Computed values

Crystal, Space group, Theory, Nearest-neighbour bond length d(Ca–Ni) [angstrom], Nearest-neighbour bond length d(Sr–Ca) [angstrom]
Sr2Ca6Ni, Fm-3m, DFT (r2SCAN), 2.78, 4.03